We ran PBEsol on indium in #139 and found that its volume of the unit cell (2 atoms) is 51.19 Å³.